Calculated properties

According to r2SCAN+D3(BJ), C14H4S12 (P-1) (-3% biaxial strain in the (001) plane, other dimensions held) has a CBM effective mass of 2.17 m_e.
According to r2SCAN, Ni2GaAl2 (P-3m1) has a Ni 3d orbital occupancy per atom of 8.9, a mean energy of the filled nickel 3d states measured from the Fermi level of -2.38 eV, a Ga 4s orbital occupancy per atom of 1.1, a mean energy of the filled gallium 4s states measured from the Fermi level of -7.35 eV, a Ga 4p orbital occupancy per atom of 2.4 and a mean energy of the filled gallium 4p states measured from the Fermi level of -4.17 eV.